Simulation summary

## tetragonal As2Bi2MnNi7 (No. 139)
r²SCAN results
density of states at the Fermi energy including spin-orbit interaction: 0.51 per eV per atom

## BiCu6S6 (Cm)
r²SCAN results
density of states at the Fermi energy including spin-orbit interaction: 0.60 per eV per atom

## tetragonal BaIr2N2Yb (No. 115)
r²SCAN results
density of states at the Fermi energy including spin-orbit interaction: 0.97 per eV per atom

## Ca2AuGe (P21/m)
r²SCAN results
density of states at the Fermi energy including spin-orbit interaction: 0.46 per eV per atom